Compound & Symmetry & Method & Result \\
\hline
CdI2-type HfTe$_{2}$ & - & Meep, on r2SCAN+D4 & wire-grid extinction ratio at 365 nm 11.2 dB; wire-grid transmittance at 365 nm 76 % \\
Ti$_{6}$AlSb & Pm$\bar{3}$ & r2SCAN & net magnetic moment 0.9 μB per atom \\